Formula; Symmetry; Functional; Isochoric specific heat at 298 K [J/(g K)]
La4N2Se3; C2/c, No. 15; r2SCAN+rVV10; 0.250
NiSbF5; P-1; r2SCAN+U; 0.542
alpha-quartz beryllium fluoride; -; r2SCAN; 1.05
Sc2SiO5 (scandium oxyorthosilicate); I41/amd, No. 141; r2SCAN; 0.705